crystal & space group & system & expt. & theory & remark & result \\
\hline
monoclinic Au$_{6}$Ca$_{5}$Ba & P2/m & - & - & r²SCAN & - & ε$_{2}$^inter(3 eV) 9.3; ε$_{2}$^inter(5 eV) 5.4 \\
Ag2InF6 & P21/c & - & - & r²SCAN & - & net spin moment 0.11 μB/atom \\
BiGaCr2S6 & P21/m & - & - & r²SCAN & - & C$_{46}$ -1.9 GPa \\
cubic Ir$_{6}$Ca$_{2}$B & Fm-3m & - & - & r²SCAN & - & V/N 15.1 Å³/atom \\
triclinic CmPSe$_{4}$ & P-1 & - & - & r²SCAN+rVV10 & - & m*$_{DOS}$,h 3.4 m_e; effective density of states at the valence band edge at room temperature 1.6e+20 cm^-3; valence-band separation E$_{v1}$ − E$_{v2}$ within the VBM spin channel 0.08 eV \\
monoclinic HgFrF$_{4}$ & C2/c & - & - & r²SCAN & - & electron effective mass for density of states calculations 15 m_e; 300 K effective density of conduction-band states N$_{C}$ 1.4e+21 cm^-3; energy offset of the next same-spin conduction band 0.00 eV; hole eff. mass 5.5 m_e; m*$_{DOS}$,h 9.2 m_e; effective density of states at the valence band edge at room temperature 7e+20 cm^-3 \\
rhombohedral PtTa & R-3m & - & - & PET-OMat-S (machine-learned potential) & - & bulk modulus B$_{0}$ 213 GPa \\
Ag2GaBS4 & I-4 & - & - & G₀W₀@r²SCAN (with r²SCAN's spin-orbit coupling added) & - & calculated lowest direct energy gap at the G0W0 level including spin–orbit interaction 3.01 eV; calculated E$_{g}$,dir − E$_{g}$ (G0W0+SOC) 0.14 eV \\
glassy Ge$_{46}$Sb$_{19}$As$_{5}$Te$_{30}$ & - & - & - & r²SCAN+rVV10 & a learned potential made the glass & harmonic c$_{V}$ at 100 K 0.189 kJ/(kg K); harmonic c$_{V}$ at 150 K 0.219 kJ/(kg K); harmonic c$_{V}$ at 200 K 0.232 kJ/(kg K); harmonic c$_{V}$ at 250 K 0.239 kJ/(kg K); harmonic c$_{V}$ at room temperature 0.243 kJ/(kg K); harmonic c$_{V}$ at 400 K 0.247 kJ/(kg K) \\
AgMnF₄ & P2₁/c & - & - & r²SCAN+U & - & C$_{44}$ 40.2 GPa; C$_{55}$ 16.1 GPa; C$_{66}$ 30.5 GPa; C$_{15}$ 4.5 GPa; C$_{25}$ 4.9 GPa; C$_{35}$ 17.4 GPa \\
Sc2FeAl & P4/mmm & - & - & r²SCAN & - & Sc 3d PDOS at E$_{F}$ (states/eV/Sc atom) 0.54; Fe 3d PDOS at E$_{F}$ (states/eV/Fe atom) 1.42; Al 3p PDOS at E$_{F}$ (states/eV/Al atom) 0.26 \\
triclinic NHXeSF$_{11}$As & P-1 & - & - & r²SCAN+rVV10 & - & hull distance 211 meV/atom; cohesive energy (E$_{coh}$) 3.03 eV/atom; crystallographic density D$_{x}$ 3.65 g/cm³; formation enthalpy with spin-orbit coupling -1.592 eV/atom \\
Mo2WN & P63/mmc & - & - & vdW-DF-cx & - & D(E) averaged from about 0.2 eV below to about 0.2 eV above E$_{F}$ 0.679 states/eV per atom \\
cubic Pt$_{2}$Mn$_{2}$O$_{7}$ & Fd-3m & - & - & r²SCAN+U & - & magnitude of the spin contribution to the manganese magnetic moment in the presence of SOC 3.94 Bohr magnetons; total spin magnetic moment with spin-orbit coupling 8.03 μB per formula unit \\
Ti4CoRh3 & P4/mmm & - & - & r²SCAN & metallic, and in good metals electrons carry most of the heat & ratio of bulk to shear moduli (K/G) 3.26; longitudinal sound velocity 5.82 km/s; transverse speed of sound 2.71 km/s; average acoustic velocity 3.06 km/s; characteristic Debye temperature Θ 374 K; minimum lattice contribution to the thermal conductivity 1.1 W m⁻¹ K⁻¹ \\
hexagonal MnZr$_{6}$Ge$_{2}$ & P-62m & - & - & r²SCAN & - & average manganese spin moment with its induced spin polarisation included 2.28 Bohr magnetons \\
monoclinic CoSrF$_{5}$ & C2/c & - & - & r²SCAN+U & - & d$_{NN}$(Co–F) 1.82 Å; d$_{NN}$(Sr–F) 2.42 Å \\
monoclinic CuMo$_{2}$SbO$_{8}$ & C2/c, No. 15 & - & - & r²SCAN & - & calculated min. direct gap 0.83 eV; calculated electronic band gap E$_{g}$ with SOC included 0.74 eV \\
hexagonal CuNbMg$_{14}$ & P-6m2 & - & - & r²SCAN & - & ⟨V$_{Bader}$⟩(Mg) 15.2 Å³; ⟨V$_{Bader}$⟩(Nb) 81.5 Å³; ⟨V$_{Bader}$⟩(Cu) 40.3 Å³ \\
Y3Ru2Si3 & Cmcm & - & - & r²SCAN & - & Y 4d PDOS at E$_{F}$ (states/eV/Y atom) 0.42; Ru 4d PDOS at E$_{F}$ (states/eV/Ru atom) 0.44; Si 3p PDOS at E$_{F}$ (states/eV/Si atom) 0.18 \\
orthorhombic NaClO$_{4}$ & - & free carriers (electrons) & - & r²SCAN + SOC & - & thermopower at room temperature for a doping level of 1e+18 cm⁻³ -430 μV K⁻¹; thermopower at room temperature for a doping level of 1e+19 cm⁻³ -237 μV K⁻¹; thermopower at room temperature for a doping level of 1e+20 cm⁻³ -82 μV K⁻¹ \\
monoclinic Na$_{3}$InP$_{2}$O$_{8}$ & C2/m & - & - & r²SCAN & - & m$_{e}$* 0.54 m_e \\
tetragonal Zn$_{2}$Nb$_{4}$Zr$_{3}$ & I4/mmm & spin-orbit: if heavy & - & isotropic Eliashberg theory in r²SCAN & - & T$_{c}$ (isotropic Migdal–Eliashberg) 7.8 K \\
trigonal Zn$_{2}$FePuH$_{8}$ & P-3m1 & - & - & r²SCAN & - & magnetization 0.71 T; DOS spin polarization at E$_{F}$ 100 % \\
triclinic CoFr$_{4}$O$_{3}$ & P-1 & - & - & r²SCAN+U+rVV10 & - & V/N 27.3 Å³/atom \\
rhombohedral HoLiS$_{2}$ & R-3m & - & - & r²SCAN & 4f levels left out & hull distance 0.0 meV/atom; crystallographic density D$_{x}$ 4.87 g/cm³ \\
Mg4Te3S & Pmn21 & - & - & r²SCAN+rVV10 and r²SCAN & - & largest thickness-shear coupling k² 4.3 %; thin-film piezo coefficient e31f (max.) 0.32 C/m²; largest piezoelectric energy harvesting (PEH) figure of merit 1.5 GPa \\
rhombohedral ordered Cs$_{2}$S$_{0.5}$Se$_{0.5}$ & R-3m & - & - & r²SCAN & without LO-TO splitting & highest phonon wavenumber at q = 0 (without LO–TO splitting) 150 cm^-1 \\
LaI2 & I4/mmm & - & - & r²SCAN+rVV10 & - & ε$_{2}$^inter(3 eV) 0.61; ε$_{2}$^inter(5 eV) 5.7 \\
MoSi2-type Pd$_{2}$Hf & - & - & - & r²SCAN & - & per-atom electron population of the occupied Hf(5d) states 2.8; occupied Hf 5d band center relative to the Fermi level -2.64 eV; per-atom electron population of the occupied Pd(4d) states 9.2; occupied Pd 4d band center relative to the Fermi level -3.16 eV \\
hexagonal NbSb & P6$_{3}$/mmc & - & - & r²SCAN & - & modulus of rigidity 65 GPa; Young's modulus 166 GPa \\
ScP3O9 & Cc & - & ScP3O9 (I-43d): density = 2.53 g/cm³ (calculated from X-ray cell) & r²SCAN & - & modulus of rigidity 39.5 GPa; Young's modulus 92.6 GPa; Poisson ratio 0.17; crystallographic density D$_{x}$ 2.70 g/cm³; bulk modulus under hydrostatic loading 45.5 GPa; universal elastic anisotropy index 0.42 \\